HfTi2ZnN (P4/mmm)
functional: r²SCAN
nearest-neighbour bond length d(Ti–N): 2.04 Å
nearest-neighbour bond length d(Hf–N): 2.20 Å
nearest-neighbour bond length d(Hf–Zn): 2.89 Å

non-crystalline Si<sub>48</sub>Te<sub>52</sub>
functional: r²SCAN+rVV10
remark: a learned potential made the glass; this method failed its lab check; its conductivities tend to be low
AF thermal conductivity at 600 K: 0.146 W/m·K

orthorhombic LaAsTe(101)/cubic GeTe(100) heterojunction
functional: r²SCAN+rVV10 with HSE06 band edges
conduction band step from GeTe to LaAsTe: 0.10 eV

ZnCl<sub>2</sub> (zinc chloride) (P4<sub>2</sub>/nmc), n-type carriers
functional: HSE06 + spin-orbit coupling
thermopower at room temperature for a doping level of 1e+18 cm⁻³: -368 μV/K
thermopower at room temperature for a doping level of 1e+19 cm⁻³: -182 μV/K
thermopower at room temperature for a doping level of 1e+20 cm⁻³: -53 μV/K

Ca<sub>2</sub>Cu<sub>4</sub>GaSi<sub>3</sub> (P-4m2)
functional: r²SCAN
volume-normalized absorption cross section of a small nanosphere in water (400–700 nm): 27 μm²/μm³
volume-normalized absorption cross section of a small nanosphere in water (700–1350 nm): 5.5 μm²/μm³

La6MgSn (P4/mmm)
functional: r²SCAN
shear modulus G: 18.1 GPa
Young's modulus: 46.2 GPa
lateral contraction ratio ν: 0.28
ρ: 6.14 g/cc
K: 34.4 GPa
elastic anisotropy index Aᵁ: 0.32

Ti<sub>2</sub>AlO (P6<sub>3</sub>/mmc), dilute substitutional B impurity at the O site
functional: r²SCAN
remark: with a chemical potential of -5.28 eV for the replaced atom
solution energy referenced to the solute's elemental chemical potential: -1.05 eV

FrAuS (Cmcm)
functional: r²SCAN+rVV10
formation energy relative to the convex hull: 0.0 meV atom⁻¹
ρ: 7.36 g/cc
formation energy with SOC: -0.834 eV per atom